Simulation summary

| compound | space group | method | result |
|---|---|---|---|
| CeIrGe3 | #107 | r²SCAN | distance between the nearest iridium and germanium atoms 2.39 Å; distance between the nearest cerium and germanium atoms 3.22 Å |
| SbClF3 | #6 | r2SCAN+rVV10 | distance between the nearest antimony and fluorine atoms 1.86 Å; distance between the nearest antimony and chlorine atoms 2.28 Å |
| Ce3CCl5 | C2/c | r2SCAN+U | distance between the nearest cerium and carbon atoms 2.31 Å; distance between the nearest cerium and chlorine atoms 2.81 Å |
| PtInS | #31 | r²SCAN | distance between the nearest platinum and sulfur atoms 2.34 Å; distance between the nearest indium and sulfur atoms 2.58 Å; distance between the nearest platinum and indium atoms 2.62 Å |
| Ti5Bi | #65 | r²SCAN | Ti–Ti nearest-neighbor distance 2.82 Å; distance between the nearest titanium and bismuth atoms 2.90 Å |
| Nb4RhIr3 | Pmmm | r²SCAN | distance between the nearest niobium and iridium atoms 2.79 Å; distance between the nearest niobium and rhodium atoms 2.80 Å |
| SrPa2N4 | #63 | r²SCAN | distance between the nearest protactinium and nitrogen atoms 2.17 Å; distance between the nearest strontium and nitrogen atoms 2.57 Å |
| BaAg2SbTe4 | I222 | r2SCAN+rVV10 | distance between the nearest silver and tellurium atoms 2.73 Å; distance between the nearest antimony and tellurium atoms 2.87 Å; distance between the nearest barium and tellurium atoms 3.59 Å |
| YSc2O4 | #63 | r²SCAN | distance between the nearest scandium and oxygen atoms 2.08 Å; distance between the nearest yttrium and oxygen atoms 2.27 Å |
| K3ScSb2S6 | C2/m | r2SCAN+rVV10 | distance between the nearest scandium and sulfur atoms 2.63 Å; distance between the nearest antimony and sulfur atoms 2.76 Å; distance between the nearest potassium and sulfur atoms 3.11 Å |
| BaHfAs2 | #166 | r2SCAN+rVV10 | distance between the nearest hafnium and arsenic atoms 2.76 Å; distance between the nearest barium and arsenic atoms 3.23 Å |
| NiGe(BO3)2 | #148 | r2SCAN+U | distance between the nearest boron and oxygen atoms 1.38 Å; distance between the nearest germanium and oxygen atoms 1.90 Å; distance between the nearest nickel and oxygen atoms 2.09 Å |
| glaserite-type K3LuV2O8 | - | r²SCAN | distance between the nearest vanadium and oxygen atoms 1.64 Å; distance between the nearest lutetium and oxygen atoms 2.20 Å; distance between the nearest potassium and oxygen atoms 2.55 Å |
| SmPdZn | P-62m | r²SCAN | distance between the nearest palladium and zinc atoms 2.65 Å; distance between the nearest samarium and palladium atoms 2.96 Å |
| BaSrAg | #107 | r²SCAN | distance between the nearest strontium and silver atoms 3.38 Å; distance between the nearest barium and silver atoms 3.52 Å |
| MgPd2In | #123 | r²SCAN | distance between the nearest magnesium and palladium atoms 2.78 Å; distance between the nearest palladium and indium atoms 2.80 Å |